## HgAg2SiSe4 [I-42m], neutral missing Si atom, Si-rich
r2SCAN+rVV10 results
remark: ends as another defect, in which one Se atom has moved into the empty site
defect formation energy: 3.1 eV

## Ag7Pt [Fm-3m], neutral interstitial N, 32-atom cell, Pt-rich
HSE06 hybrid DFT results
remark: doubtful: it includes the strain energy of another functional's geometry
defect formation energy: 3.6 eV